At the r2SCAN+U level, monoclinic BiCrF₈ (C2/c) shows a formation energy of -2.36 eV per atom.
At the r2SCAN+rVV10 level, monoclinic BaBeAlI₇ (P2₁) shows a formation energy of -1.06 eV per atom.
At the PBEsol level, orthorhombic BaPd (Cmcm) shows a formation energy of -0.51 eV per atom.
According to r2SCAN+rVV10, orthorhombic Cs₅Pd₂Pb₈ (Cmmm) has a formation energy of -0.28 eV per atom.
According to PBEsol, tetragonal CoPtIrAl₃ (P4mm) has a formation energy of -0.82 eV per atom.
At the r2SCAN+rVV10 level, tetragonal RbCl₄ (I4₁/amd) shows a formation energy of -0.83 eV per atom.
At the PBEsol level, monoclinic Ba₅O₄(O₂) (Cm) shows a formation energy of -2.43 eV per atom.
According to r2SCAN+U, triclinic Mn₂VSbO₆ (P1) has a formation energy of -2.06 eV per atom.
According to PBEsol, orthorhombic Sn₂SiGeO₈ (Immm) has a formation energy of -1.95 eV per atom.
At the PBEsol level, rhombohedral Cu₂ScGaO₄ (R3̄m) (1 + 1 superlattice) shows a formation energy of -1.88 eV per atom.
According to r2SCAN, tetragonal TaV₂W₂ (I4/mmm) has a formation energy of -0.04 eV per atom.
According to PET-OMat-S (machine-learned potential), hexagonal InCu₂Sn (P6̄m2) has a formation energy of -0.01 eV per atom.